Calculations on tetragonal Au2O2Sr in I4_1/amd, no. 141 with r²SCAN yield a total magnetic moment of 0.00 μB/formula unit.

With GGA-PBEsol, we obtain for rhombohedral MgMn2O7Zn4 in R3m, no. 160 (remark: not the ground state) a total spin moment of 9.87 μB/formula unit.

Calculations on orthorhombic BiFe2La2Zn3 in Cmcm, no. 63 with GGA-PBE (remark: another spin order may be lower) yield a total spin moment of 3.81 μB per formula unit.

With PBE+U, we obtain for orthorhombic GaGdPt in Pnma, no. 62 (remark: other calculations of this phase find no net moment) a total magnetic moment per formula unit of 7.25 μB.